Computed values

compound  symmetry  method  result
VRhB$_3$  Cmcm  DFT (r2SCAN)  per-atom electron population of the occupied V(3d) states 3.9; centroid of the occupied V 3d PDOS (E$_F$ = 0) -3.05 eV; per-atom electron population of the occupied Rh(4d) states 8.1; centroid of the occupied Rh 4d PDOS (E$_F$ = 0) -3.85 eV; per-atom electron population of the occupied B(2p) states 2.5; centroid of the occupied B 2p PDOS (E$_F$ = 0) -6.03 eV
Rb2HPO4·2H2O  P21/c  DFT (r2SCAN)  per-atom electron population of the occupied O(2p) states 5.1; occupied O 2p band center relative to the valence band maximum -2.60 eV
Cu$_{10}$Co$_4$MnSn$_5$S$_{20}$  I$\bar{4}$  DFT (r2SCAN)  per-atom electron population of the occupied Cu(3d) states 9.7; occupied Cu 3d band center relative to the valence band maximum -1.83 eV; per-atom electron population of the occupied Co(3d) states 7.5; occupied Co 3d band center relative to the valence band maximum -2.66 eV; per-atom electron population of the occupied Mn(3d) states 5.3; occupied Mn 3d band center relative to the valence band maximum -3.03 eV
C$_{13}$H$_{12}$N$_2$O$_3$  P$\bar{1}$  r²SCAN+rVV10  per-atom electron population of the occupied N(2p) states 3.5; occupied N 2p band center relative to the valence band maximum -4.94 eV
manganese(II) tetrafluoroborate (Mn(BF$_4$)$_2$)  Pnma  r²SCAN+U  per-atom electron population of the occupied Mn(3d) states 5.1; occupied Mn 3d band center relative to the valence band maximum -0.82 eV; per-atom electron population of the occupied B(2p) states 0.8; occupied B 2p band center relative to the valence band maximum -5.89 eV; per-atom electron population of the occupied F(2p) states 5.6; occupied F 2p band center relative to the valence band maximum -3.58 eV
C7H13Cl3HgN2  Cc  r²SCAN+rVV10  per-atom electron population of the occupied N(2p) states 3.1; occupied N 2p band center relative to the valence band maximum -5.85 eV; per-atom electron population of the occupied H(1s) states 0.7; occupied H 1s band center relative to the valence band maximum -5.16 eV; per-atom electron population of the occupied Hg(5d) states 9.9; occupied Hg 5d band center relative to the valence band maximum -5.14 eV
C$_{18}$H$_{15}$ClO$_4$  P2$_1$  r²SCAN+rVV10  per-atom electron population of the occupied Cl(3p) states 5.1; occupied Cl 3p band center relative to the valence band maximum -3.36 eV
SrBOF$_3$  P2$_1$/c  DFT (r2SCAN)  per-atom electron population of the occupied B(2p) states 0.9; occupied B 2p band center relative to the valence band maximum -5.28 eV; per-atom electron population of the occupied O(2p) states 5.0; occupied O 2p band center relative to the valence band maximum -2.18 eV; per-atom electron population of the occupied F(2p) states 5.6; occupied F 2p band center relative to the valence band maximum -2.70 eV
BiNb6S8  P-3  DFT (r2SCAN)  per-atom electron population of the occupied Bi(6s) states 1.9; centroid of the occupied Bi 6s PDOS (E$_F$ = 0) -11.12 eV; per-atom electron population of the occupied Bi(6p) states 2.7; centroid of the occupied Bi 6p PDOS (E$_F$ = 0) -2.55 eV; per-atom electron population of the occupied Nb(4d) states 4.2; centroid of the occupied Nb 4d PDOS (E$_F$ = 0) -3.13 eV
BaMgAsF  P4/nmm  DFT (r2SCAN)  per-atom electron population of the occupied Ba(5p) states 6.0; occupied Ba 5p band center relative to the valence band maximum -12.72 eV; per-atom electron population of the occupied As(4s) states 1.8; occupied As 4s band center relative to the valence band maximum -9.52 eV; per-atom electron population of the occupied As(4p) states 4.9; occupied As 4p band center relative to the valence band maximum -1.35 eV
C$_{14}$H$_{40}$Si$_6$  P$\bar{1}$  r²SCAN+rVV10  per-atom electron population of the occupied Si(3p) states 2.0; per-atom electron population of the occupied C(2p) states 3.7; occupied C 2p band center relative to the valence band maximum -3.29 eV; per-atom electron population of the occupied H(1s) states 0.8; occupied H 1s band center relative to the valence band maximum -4.53 eV
Tl$_2$Ni$_3$F$_8$  C2/m  r²SCAN+U  per-atom electron population of the occupied F(2p) states 5.7; occupied F 2p band center relative to the valence band maximum -3.40 eV
indium vanadate (InVO$_4$)  Pnc2  DFT (r2SCAN)  per-atom electron population of the occupied In(5s) states 0.5; occupied In 5s band center relative to the valence band maximum -5.00 eV; per-atom electron population of the occupied In(5p) states 0.6; occupied In 5p band center relative to the valence band maximum -3.46 eV; per-atom electron population of the occupied V(3d) states 2.9; occupied V 3d band center relative to the valence band maximum -3.34 eV
Fe$_2$IrPt$_5$  Pbam  DFT (r2SCAN)  per-atom electron population of the occupied Fe(3d) states 6.4; centroid of the occupied Fe 3d PDOS (E$_F$ = 0) -4.10 eV; per-atom electron population of the occupied Ir(5d) states 8.0; centroid of the occupied Ir 5d PDOS (E$_F$ = 0) -3.20 eV; per-atom electron population of the occupied Pt(5d) states 8.9; centroid of the occupied Pt 5d PDOS (E$_F$ = 0) -3.81 eV
LaHf$_4$Se$_8$  R$\bar{3}$m  r²SCAN+rVV10  per-atom electron population of the occupied La(5d) states 1.9; per-atom electron population of the occupied La(4f) states 0.3; centroid of the occupied La 4f PDOS (E$_F$ = 0) -2.54 eV; per-atom electron population of the occupied Hf(5d) states 2.8; per-atom electron population of the occupied Se(4p) states 4.5; centroid of the occupied Se 4p PDOS (E$_F$ = 0) -4.16 eV
La2MgRh4Ga3  P-4m2  DFT (r2SCAN)  per-atom electron population of the occupied La(5d) states 2.0; centroid of the occupied La 5d PDOS (E$_F$ = 0) -2.64 eV; per-atom electron population of the occupied La(4f) states 0.2; centroid of the occupied La 4f PDOS (E$_F$ = 0) -1.84 eV; per-atom electron population of the occupied Rh(4d) states 8.5; centroid of the occupied Rh 4d PDOS (E$_F$ = 0) -2.38 eV
La$_3$MgAlTe$_7$  P6$_3$  r²SCAN+rVV10  per-atom electron population of the occupied Te(5p) states 4.6; occupied Te 5p band center relative to the valence band maximum -2.06 eV
NiPdPtAu  P4mm  DFT (r2SCAN)  per-atom electron population of the occupied Ni(3d) states 8.6; centroid of the occupied Ni 3d PDOS (E$_F$ = 0) -2.30 eV; per-atom electron population of the occupied Pd(4d) states 9.4; centroid of the occupied Pd 4d PDOS (E$_F$ = 0) -2.73 eV; per-atom electron population of the occupied Pt(5d) states 9.1; centroid of the occupied Pt 5d PDOS (E$_F$ = 0) -3.25 eV
K$_3$Ac$_2$NpS$_6$  C2/m  r²SCAN+rVV10  per-atom electron population of the occupied K(3p) states 6.0; occupied K 3p band center relative to the valence band maximum -14.01 eV; per-atom electron population of the occupied Ac(6d) states 1.8; per-atom electron population of the occupied Ac(5f) states 0.5; occupied Ac 5f band center relative to the valence band maximum -3.02 eV; per-atom electron population of the occupied Np(6d) states 1.8
RaGdFe$_2$O$_5$  P4/mmm  r²SCAN+U  per-atom electron population of the occupied O(2p) states 5.2; occupied O 2p band center relative to the valence band maximum -3.96 eV
Na2Pb2USe6  C2/m  r²SCAN+rVV10  per-atom electron population of the occupied Se(4p) states 4.5; occupied Se 4p band center relative to the valence band maximum -1.78 eV
Ba$_4$FeTa$_{10}$O$_{30}$  Imm2  r²SCAN+U  per-atom electron population of the occupied Ba(5p) states 5.9; occupied Ba 5p band center relative to the valence band maximum -11.62 eV; per-atom electron population of the occupied Fe(3d) states 6.2; occupied Fe 3d band center relative to the valence band maximum -3.37 eV; per-atom electron population of the occupied Ta(5d) states 2.3; occupied Ta 5d band center relative to the valence band maximum -4.76 eV
L12 YPd$_3$  Pm$\bar{3}$m  DFT (r2SCAN)  per-atom electron population of the occupied Y(4d) states 2.0; centroid of the occupied Y 4d PDOS (E$_F$ = 0) -2.76 eV; per-atom electron population of the occupied Pd(4d) states 9.4; centroid of the occupied Pd 4d PDOS (E$_F$ = 0) -2.55 eV
TiFeCo$_2$Ir$_2$Ga$_2$  P$\bar{4}$m2  DFT (r2SCAN)  per-atom electron population of the occupied Ir(5d) states 8.1; centroid of the occupied Ir 5d PDOS (E$_F$ = 0) -3.58 eV; per-atom electron population of the occupied Ga(4s) states 1.2; centroid of the occupied Ga 4s PDOS (E$_F$ = 0) -8.08 eV; per-atom electron population of the occupied Ga(4p) states 2.6; centroid of the occupied Ga 4p PDOS (E$_F$ = 0) -4.34 eV
Au$_3$Sb  Pm$\bar{3}$m  DFT (r2SCAN)  per-atom electron population of the occupied Au(5d) states 9.7; centroid of the occupied Au 5d PDOS (E$_F$ = 0) -4.49 eV; per-atom electron population of the occupied Sb(5s) states 1.9; centroid of the occupied Sb 5s PDOS (E$_F$ = 0) -9.36 eV; per-atom electron population of the occupied Sb(5p) states 3.4; centroid of the occupied Sb 5p PDOS (E$_F$ = 0) -4.25 eV
Hf6FeBi2  P-62m  DFT (r2SCAN)  per-atom electron population of the occupied Bi(6p) states 3.6; centroid of the occupied Bi 6p PDOS (E$_F$ = 0) -3.88 eV
NbGaSi  Cmcm  DFT (r2SCAN)  per-atom electron population of the occupied Nb(4d) states 4.6; centroid of the occupied Nb 4d PDOS (E$_F$ = 0) -2.89 eV; per-atom electron population of the occupied Ga(4s) states 1.0; centroid of the occupied Ga 4s PDOS (E$_F$ = 0) -7.05 eV; per-atom electron population of the occupied Ga(4p) states 2.1; centroid of the occupied Ga 4p PDOS (E$_F$ = 0) -4.02 eV
Sn3AsTe2  C2/c  r²SCAN+rVV10  per-atom electron population of the occupied Sn(5s) states 1.8; centroid of the occupied Sn 5s PDOS (E$_F$ = 0) -6.33 eV; per-atom electron population of the occupied Sn(5p) states 2.0; per-atom electron population of the occupied As(4s) states 1.7; centroid of the occupied As 4s PDOS (E$_F$ = 0) -10.67 eV; per-atom electron population of the occupied As(4p) states 3.6
CsLuMnSe$_3$  Cmcm  r²SCAN+rVV10  per-atom electron population of the occupied Cs(5p) states 6.0; occupied Cs 5p band center relative to the valence band maximum -8.07 eV; per-atom electron population of the occupied Lu(5d) states 1.9; per-atom electron population of the occupied Lu(4f) states 14; occupied Lu 4f band center relative to the valence band maximum -4.33 eV; per-atom electron population of the occupied Mn(3d) states 5.4
Ba2AsTe4  P21/m  r²SCAN+rVV10  per-atom electron population of the occupied Ba(5p) states 6.0; centroid of the occupied Ba 5p PDOS (E$_F$ = 0) -13.34 eV; per-atom electron population of the occupied As(4s) states 1.8; centroid of the occupied As 4s PDOS (E$_F$ = 0) -11.31 eV; per-atom electron population of the occupied As(4p) states 3.2; centroid of the occupied As 4p PDOS (E$_F$ = 0) -4.23 eV
PtIn$_4$Ga  I4$_1$/amd  DFT (r2SCAN)  per-atom electron population of the occupied Ga(4s) states 1.1; centroid of the occupied Ga 4s PDOS (E$_F$ = 0) -6.51 eV; per-atom electron population of the occupied Ga(4p) states 2.4; centroid of the occupied Ga 4p PDOS (E$_F$ = 0) -3.51 eV
Gd$_2$Sc$_2$Si$_2$C  I4/mmm  DFT (r2SCAN)  per-atom electron population of the occupied Gd(5d) states 2.0; per-atom electron population of the occupied Gd(4f) states 7.0; centroid of the occupied Gd 4f PDOS (E$_F$ = 0) -5.48 eV; per-atom electron population of the occupied Sc(3d) states 1.8; per-atom electron population of the occupied Si(3p) states 3.3; centroid of the occupied Si 3p PDOS (E$_F$ = 0) -1.98 eV